{"compound": "intermetallic Au3Cu5", "space_group": "#65", "system": "neutral vacant copper site (VCu) (site 1 of 3), 32-atom host supercell", "method": "r2SCAN+SOC", "D(E) averaged from about 0.4 eV below to about 0.4 eV above EF [states/eV per atom]": 0.276}
{"compound": "barium rhodium nitride Ba2RhN2", "space_group": "#139", "method": "r2SCAN meta-GGA", "intraband plasma frequency [eV]": 1.33, "vF,rms [×10⁵ m/s]": 1.49, "resistivity–mean free path product (ρλ) [×10⁻¹⁶ Ω m²]": 47.4, "lowest plasma frequency ωp [eV]": 1.28, "ħω_p (max) [eV]": 1.43, "ρλ product along the best axis [×10⁻¹⁶ Ω m²]": 44.9}
{"compound": "F-43m LiAlSi(110) on I-42d CuInSe2(110)", "method": "r2SCAN+rVV10 with HSE06 band edges", "valence band offset of LiAlSi with respect to CuInSe2 [eV]": 0.993, "conduction band offset of LiAlSi with respect to CuInSe2 [eV]": 0.715}
{"compound": "indium zirconium titanium sulfide In2Zr2TiS6", "space_group": "#12", "method": "r2SCAN meta-GGA", "average volume of indium atoms by Bader partitioning [Å3]": 27.2, "average volume of zirconium atoms by Bader partitioning [Å3]": 12.7, "average volume of titanium atoms by Bader partitioning [Å3]": 10.1, "average volume of sulfur atoms by Bader partitioning [Å3]": 27.1}